DFT results

Compound	Space group	System	Functional	Result
wurtz-stannite copper zinc silicon sulfide	-	zinc 2p3/2 core state	hybrid DFT (HSE06)	binding energy relative to the valence band maximum 1018.92 eV
pyrochlore yttrium dititanate	-	yttrium 3d core state, reference: yttrium, in space group 194	DFT (r2SCAN)	binding energy relative to the valence band maximum 155.36 eV; ΔBE -0.44 eV; core-level shift excluding final-state screening -2.63 eV; screening contribution to the core-level shift 2.20 eV
monoclinic BaSi7N10	Pc	barium 3d5/2 core state	hybrid DFT (HSE06)	binding energy relative to the valence band maximum 774.83 eV
orthorhombic aluminum fluoride	Cmcm	aluminum 2p core state, reference: aluminium, in space group 225	DFT (r2SCAN)	binding energy relative to the valence band maximum 72.13 eV; ΔBE -0.57 eV; core-level shift excluding final-state screening -4.34 eV; screening contribution to the core-level shift 3.77 eV
theta-Al2O3	C2/m	O 1s core level, reference: IrO2, in space group 136	DFT (r2SCAN)	binding energy relative to the valence band maximum 529.19 eV; ΔBE -0.81 eV; core-level shift excluding final-state screening -3.65 eV; screening contribution to the core-level shift 2.85 eV
tetragonal TiSnO4	I41md	oxygen 1s core state, reference: IrO2, in space group 136	DFT (r2SCAN)	binding energy relative to the valence band maximum 528.24 eV; ΔBE -1.76 eV; core-level shift excluding final-state screening -3.05 eV; screening contribution to the core-level shift 1.29 eV
rhombohedral Bi2GeS4	R-3m	bismuth 4f7/2 core state	hybrid DFT (HSE06)	binding energy relative to the valence band maximum 156.22 eV